formula & space group & system & theory & number of unpaired electrons (q = +3) & number of unpaired electrons (q = +2) & number of unpaired electrons (q = +1) \\
\hline
Na8Ga2O7 & P21/c & interstitial Ga & r2SCAN with HSE06 band edges & 0.00 & 1 & 0.00 \\